Simulation summary

Within strained cells' levels (r2SCAN, without spin-orbit coupling), CdZnO2 (P3m1) is found to have a valence-band deformation potential of 1.7 eV.

GaCdSbS (R3m) was studied in strained cells' levels (r2SCAN, without spin-orbit coupling), where its valence-band deformation potential equals 3.2 eV.

Within strained cells' levels (r2SCAN, without spin-orbit coupling), PbSb2Te4 (R-3m) (temperature: 600, bands: hse06, carriers: holes, doping: 19) is found to have a valence-band deformation potential of 5.5 eV.

Within strained cells' levels (r2SCAN, without spin-orbit coupling), CuAgSiTe<sub>3</sub> (Cc) (temperature: 300, bands: hse06, carriers: holes, doping: 19) is found to have a valence-band deformation potential of 2.5 eV.

Within strained cells' levels (r2SCAN, without spin-orbit coupling), Be<sub>2</sub>Si<sub>2</sub>As<sub>3</sub>P (C2) is found to have a valence-band deformation potential of 2.0 eV.